DFT results

With r2SCAN, we obtain for Mn15Co (Cmmm) (remark: doubtful) a formation energy from the elements of 0.00 eV atom⁻¹.
Calculations on In5P4Sb (I-4) with PBEsol+D3(BJ) yield a formation energy from the elements of -0.10 eV atom⁻¹.
With PBEsol, we obtain for Ti$_6$Al$_3$C$_2$N (Cm, no. 8) a formation energy from the elements of -0.93 eV atom⁻¹.
With r²SCANh, we obtain for Bi$_{23}$AlGe$_2$O$_{40}$ (P1, no. 1) a formation energy from the elements of -1.39 eV atom⁻¹.
Calculations on Ca$_2$AgPd$_3$Al$_4$ (P-4m2, no. 115) with r2SCAN yield a formation energy from the elements of -0.66 eV atom⁻¹.
Calculations on Y$_2$NiSn$_4$ (Amm2, no. 38) with r2SCAN yield a formation energy from the elements of -0.59 eV atom⁻¹.
With HSE06, we obtain for Sr$_2$Pd$_4$ZnGe$_3$ (P-4m2, no. 115) a formation energy from the elements of -0.77 eV atom⁻¹.
With PBEsol, we obtain for Pd$_2$AgSn$_6$ (C2/m, no. 12) a formation energy from the elements of -0.25 eV atom⁻¹.
With r²SCAN+rVV10, we obtain for Na$_3$TbAc$_2$S$_6$ (C2/m, no. 12) a formation energy from the elements of -2.10 eV atom⁻¹.
Calculations on Cu4Al20TeS31 (P1) with r²SCAN+rVV10 yield a formation energy from the elements of -1.14 eV atom⁻¹.
Calculations on CdMoTeO6 (P-421m) with SCAN yield a formation energy from the elements of -1.66 eV atom⁻¹.
With r2SCAN, we obtain for CaLaCrVO$_6$ (Pc, no. 7) a formation energy from the elements of -3.09 eV atom⁻¹.
Calculations on Pt$_3$B$_2$ (R-3c, no. 167) with r2SCAN yield a formation energy from the elements of -0.25 eV atom⁻¹.
With rev-vdW-DF2, we obtain for Zr$_5$SSe$_5$Te$_4$ (P3m1, no. 156) a formation energy from the elements of -1.21 eV atom⁻¹.
Calculations on NaCrTiO4 (Pnma) with r²SCAN+U yield a formation energy from the elements of -2.73 eV atom⁻¹.
With r2SCAN, we obtain for Al$_2$O$_3$ (alumina) (Pna2$_1$, no. 33) a formation energy from the elements of -3.28 eV atom⁻¹. In the lab, it shows a formation enthalpy of -1666.5 kJ/mol (κ, 298 K).
With HSE06, we obtain for La4Y2Ge3Se3 (Cm) (remark: doubtful: it includes the strain energy of another functional's geometry) a formation energy from the elements of -1.61 eV atom⁻¹.
Calculations on HfGe (Pnma, no. 62) with PET-OMat-S (machine-learned potential) yield a formation energy from the elements of -0.63 eV atom⁻¹.
Calculations on TiBe$_{12}$ (titanium beryllide) (I4/mmm, no. 139) with OFR2 yield a formation energy from the elements of -0.15 eV atom⁻¹.
With optPBE-vdW, we obtain for Ta$_3$Pd (Pm-3n, no. 223) a formation energy from the elements of -0.14 eV atom⁻¹.
Calculations on NbRh$_2$ (Cmcm, no. 63) with SevenNet-0 (machine-learned potential) yield a formation energy from the elements of -0.46 eV atom⁻¹.
With r2SCAN, we obtain for La2CoAgC (P4/mmm) a formation energy from the elements of -0.25 eV atom⁻¹.
Calculations on CaLaYPo$_4$ (Cm, no. 8) with r²SCAN+rVV10 yield a formation energy from the elements of -1.47 eV atom⁻¹.
With r2SCAN, we obtain for Sc2ZrPd3 (P4/mmm) a formation energy from the elements of -0.80 eV atom⁻¹.